We ran DFT (r2SCAN) on HgZn2SeTe2 in P3m1 (remark: doubtful: the gap is so narrow that the bands may be inverted) and found that its electron band mass is 0.05 m0.
We ran r2SCAN+rVV10 on monoclinic Se4SnTe in #12 and found that its electron band mass is 0.39 m0.
We ran r2SCAN+rVV10 on mixed-valence perovskite AuCsI3 and found that its electron band mass is 0.20 m0.
We ran TASK on Ca2ScTaO6 in Fm-3m and found that its electron band mass is 0.60 m0.